Simulation summary

At the PBEsol level, LiSb3Te2 (space group P-3m1) shows a magnetic moment of 0.00 μB/formula unit.

At the r2SCAN level, MnMo2Ti2 (space group R-3m) shows a M_tot per f.u. of 0.00 Bohr magnetons.

At the PBE level, CuPtCo2 (space group P2/m) (remark: another spin order may be lower) shows a net magnetic moment of 3.76 μB per formula unit.

According to r2SCAN, RhHf2 (space group Fd-3m) has a magnetic moment of 0.00 μB/formula unit.